Calculated properties

RhZn2Al6 in P-62m was studied in r2SCAN, where its cell volume equals 137.4 Å³, its number of formula units Z equals 1 and its volume per atom equals 15.27 Å³.
BaI4 in P21 was studied in r2SCAN+rVV10, where its volume of the unit cell (Z = 2) equals 435.9 Å³.
Mn5Ge in Cmmm was studied in PBEsol (remark: doubtful), where its volume of the unit cell (12 atoms) equals 133.5 Å³.
ordered Ta0.25Nb0.75P2 in P1 was studied in MACE-MPA-0 (machine-learned potential), where its unit-cell volume equals 190.8 Å³ and its number of atoms in the cell equals 12.
ordered Cd0.5Hg0.5Se in Cm was studied in optB86b-vdW, where its cell volume V (16 atoms) equals 471.7 Å³.
Within r2SCAN+rVV10, Sb2S6O21 in P-1 is found to have a conventional cell volume (58 atoms) of 765.0 Å³ and a volume per atom of 13.19 Å³.
Within PET-OMat-S (machine-learned potential), B3AlSb3As in Pmm2 is found to have a conventional cell volume (8 atoms) of 158.2 Å³ and a volume per atom of 19.77 Å³.
Within r2SCAN+U, Nd8MnGa7O24 in P-1 is found to have a conventional cell volume (40 atoms) of 465.6 Å³.
Mg4TaAg5 in P4/mmm was studied in WC, where its unit-cell volume equals 173.8 Å³ and its number of atoms in the cell equals 10.
scandium tantalate in I-4m2 was studied in PBE, where its volume of the conventional unit cell equals 162.0 Å³, its number of atoms in the cell equals 12 and its volume per atom equals 13.50 Å³.
Within rVV10, TiHf2S2Se4 in C2 is found to have a volume of the unit cell of 429.4 Å³ and a number of atoms in the cell of 18.
Within rVV10, Si3GeS4Se4 in Imm2 is found to have a volume of the unit cell of 606.1 Å³ and a number of formula units Z of 2.
Within r2SCAN+rVV10, Cr(C3H6O)2(SCN)2 in P-1 is found to have a cell volume of 302.1 Å³ and a number of atoms in the cell of 27.
Zr2WReS8 in Pmm2 was studied in r2SCAN+rVV10, where its cell volume V (12 atoms) equals 239.6 Å³.
NaMo2O5 in C2/m was studied in r2SCAN, where its unit cell volume equals 378.6 Å³, its number of formula units Z equals 4 and its volume per atom equals 11.83 Å³.
Within r2SCAN+rVV10, Rb2ScSbS4 in R-3m is found to have a volume of the unit cell (hexagonal axes, Z = 3) of 612.0 Å³.
LaZnGa in Imm2 was studied in HSE06, where its conventional cell volume (12 atoms) equals 274.1 Å³ and its volume per atom equals 22.84 Å³.
Within HSE06, Cu2ZnSnSeTe3 in Cm is found to have a cell volume V of 440.5 Å³, a number of atoms in the cell of 16 and a volume per atom of 27.53 Å³.
BaSrTe2O6 in Pm was studied in LDA, where its unit cell volume equals 165.6 Å³, its number of formula units Z equals 1 and its volume per atom equals 16.56 Å³.
NaSb in P21/c was studied in r2SCAN0, where its unit cell volume equals 472.0 Å³ and its number of formula units Z equals 8.
Within r2SCAN+rVV10, KAc2Te3 in P63/mmc is found to have a conventional cell volume (12 atoms) of 474.4 Å³.
Within HSE06, Al3BP4 in Pmm2 is found to have a volume of the unit cell of 144.4 Å³ and a number of formula units Z of 1.
Within HSE06+D3, nitrosonium tetrafluoroborate in Pnma is found to have a cell volume of 353.9 Å³, a number of formula units Z of 4 and a volume per atom of 12.64 Å³.
Within PBEsol, Ag3GeTe4 in Pmn21 is found to have a unit cell volume (16 atoms) of 478.9 Å³ and a volume per atom of 29.93 Å³.
yttrium indium oxide in R3c was studied in MACE-MPA-0 (machine-learned potential), where its cell volume (hexagonal axes) equals 423.6 Å³, its number of atoms in the cell equals 30 and its volume per atom equals 14.12 Å³.
Within BEEF-vdW, LaOs2In2B in P4/mmm is found to have a unit-cell volume (6 atoms) of 115.4 Å³.
Within PBEsol, ordered In0.5Al0.5P in P3m1 is found to have a cell volume V (4 atoms) of 91.21 Å³.
NiSn3 in Cmce was studied in r2SCAN, where its volume of the conventional unit cell (32 atoms) equals 682.2 Å³.
Within r2SCAN, RbLi4Br5 in I-4 is found to have a cell volume of 578.6 Å³, a number of formula units Z of 2 and a volume per atom of 28.93 Å³.
Pb5S2Se3 in R3m was studied in rev-vdW-DF2 (remark: doubtful: it relaxed to a cell whose proportions differ from the given one's by over 8%), where its cell volume V (hexagonal axes) equals 1112 Å³ and its number of formula units Z equals 3.
Y3CoTe in P21/m was studied in PET-OMat-S (machine-learned potential), where its unit cell volume equals 258.9 Å³, its number of formula units Z equals 2 and its volume per atom equals 25.89 Å³.
Tl2PuO2Cl4 in C2/m was studied in r2SCAN+rVV10, where its unit cell volume (Z = 2) equals 443.2 Å³.